compound	symmetry	case	theory	result
Ni2N	P4/mmm	-	PBEsol, harmonic, at constant volume	PBEsol harmonic phonon heat capacity C_V at 298 K 61.2 J/(mol K)
InTi4MgN2	P-6m2	-	PBEsol+DMFT	Sommerfeld constant 14.296 mJ/(mol K²)
PtMgAsO6	P-31c	-	r2SCAN meta-GGA	energy above the convex hull 63 meV/atom; E_coh per atom 4.43 eV/atom; N(E_F) 0.36 per eV per atom; band-structure Sommerfeld coefficient γ_band 7.56 mJ/(mol K²); mass per unit volume 6.86 g/cm³; E_form (SOC) -1.410 eV/atom
SnGa12Y4	Im-3m	-	r2SCAN meta-GGA	energy above the convex hull 71 meV/atom; E_coh per atom 3.65 eV/atom; N(E_F) 0.44 per eV per atom; band-structure Sommerfeld coefficient γ_band 17.9 mJ/(mol K²); mass per unit volume 6.45 g/cm³; E_form (SOC) -0.483 eV/atom
Ga2In6PdO8	Fm-3m	-	r2SCAN meta-GGA	heat capacity at constant volume (50 K) 73 J/(mol K); heat capacity at constant volume (100 K) 172 J/(mol K); heat capacity at constant volume (200 K) 298 J/(mol K); heat capacity at constant volume (298 K) 354 J/(mol K); heat capacity at constant volume (600 K) 403 J/(mol K); heat capacity at constant volume (1000 K) 416 J/(mol K)
rutile VO2	P4_2/mnm	-	PBEsol+DMFT	Sommerfeld constant 21.363 mJ/(mol K²)
Ti8CoPd3	P4/mmm	+3% biaxial strain in the (110) plane	PBEsol+DMFT	Sommerfeld constant 29.89 mJ/(mol K²)
Sr2AgZn3Sn4	P-4m2	-	r2SCAN meta-GGA	energy above the convex hull 2 meV/atom; E_coh per atom 2.79 eV/atom; N(E_F) 0.30 per eV per atom; band-structure Sommerfeld coefficient γ_band 7.1 mJ/(mol K²); mass per unit volume 6.44 g/cm³; E_form (SOC) -0.394 eV/atom